DFT results

Ag7 Co1 F12 (space group P-1) was studied in r2SCAN+U, where its hole effective density of states (Nv) at room temperature equals 3.8e+20 per cm³, its E(VB) − E(VB−1) in the spin channel of the valence-band maximum equals 0.01 eV and its magnitude of the VBM offset between spin channels equals 0.06 eV.
Mg2 Pb1 (space group Fm-3m) was studied in revPBE, where its calculated band-gap energy equals 0.00 eV.
Within r2SCAN+rVV10, CsCl-type BaSe(110) (BaSe termination above BaSe) is found to have an out-of-plane displacement of outer barium atoms (positive away from the slab centre) of -0.08 Å and an out-of-plane displacement of outer selenium atoms (positive away from the slab centre) of -0.01 Å.
monoclinic CuF<sub>2</sub> was studied in DFT (LDA) (remark: in its own antiferromagnetic order), where its net spin moment equals 0.00 μ_B/atom.